Calculated properties

[HSE06] Cr3Am(BO3)4 [C2]: computed Eg (direct) = 3.34 eV
[r2SCAN+rVV10] GdP₂Rb₂S₇ [C2]: computed Eg (direct) = 2.43 eV
[HSE06] Ba2LaRuO6 [R-3]: computed Eg (direct) = 2.57 eV
[HSE06] CaMgO₆Ti₂ [C2/c]: computed Eg (direct) = 5.79 eV, computed band gap with SOC = 5.79 eV
[HSE06+D3] ClF₂Sc [Cmcm]: computed Eg (direct) = 5.65 eV, D_calc = 2.89 g cm⁻³
[HSE06] wurtz-kesterite Li₂Se₄SnZn: computed Eg (direct) = 2.58 eV, computed band gap with SOC = 2.46 eV, computed min. direct gap (incl. SOC) = 2.46 eV [experiment: band gap = 2.0 eV (monoclinic)]
[HSE06] C14H17BF2N4 [P-1]: computed Eg (direct) = 1.44 eV, computed band gap with SOC = 1.42 eV
[GW (G0W0@r2SCAN)] scheelite-type AgO₄Tc: computed Eg (direct) = 3.22 eV, spectral weight of the quasiparticle peak at the VBM = 0.70, quasiparticle weight at the conduction band minimum = 0.75, computed band gap with SOC = 2.98 eV, computed min. direct gap (incl. SOC) = 3.14 eV
[HSE06] C₈H₈Cd₂N₁₆ [P2₁/c]: computed Eg (direct) = 2.75 eV, computed band gap with SOC = 2.75 eV
[HSE06] AgCN₆O₂ [P2/c]: computed Eg (direct) = 3.59 eV, computed band gap with SOC = 3.48 eV
[HSE06] H₅MgRb₃ [I4/mcm]: computed Eg (direct) = 4.10 eV, computed band gap with SOC = 4.04 eV
[HSE06] BiO₇Y₃ [Cmcm]: computed Eg (direct) = 3.34 eV, D_calc = 6.48 g cm⁻³, ΔE vs. competing phases = 11 meV atom⁻¹